## tetragonal Sc2MgTiO [P4/mmm]
r²SCAN results
elastic constant (C11): 175 GPa
elastic constant (C12): 56.1 GPa
elastic constant (C13): 66.9 GPa
elastic constant (C33): 135 GPa
elastic constant (C44): 72.6 GPa
elastic constant (C66): 78.8 GPa